DFT results

[r2SCAN] AlCuHf (space group Imm2): σ_abs/V for a small spherical nanoparticle in water at λ = 400–700 nm = 17 μm²/μm³, σ_abs/V for a small spherical nanoparticle in water at λ = 700–1350 nm = 6.3 μm²/μm³